First-principles data

| Compound | Space group | Method | Result |
|---|---|---|---|
| potassium cobalt silver hydride K2CoAgH6 | P-3m1 | DFT (r2SCAN) | energy above the convex hull 13 meV per atom; cohesive energy per atom 2.54 eV atom⁻¹; density ρ 3.01 g/cm³ |
| V(SeO3)2 | P2_1/c | r2SCAN+U | energy above the convex hull 0.0 meV per atom; density ρ 3.75 g/cm³ |
| francium strontium tantalum oxide Fr2SrTa2O7 | I4/mmm | DFT (r2SCAN) | energy above the convex hull 0.0 meV per atom; density ρ 8.17 g/cm³; energy of formation including the spin-orbit interaction -2.920 eV atom⁻¹ |
| cesium lanthanum scandium selenide Cs3La2ScSe6 | C2/m | r2SCAN+rVV10 | energy above the convex hull 23 meV per atom; cohesive energy per atom 4.60 eV atom⁻¹; density ρ 4.96 g/cm³ |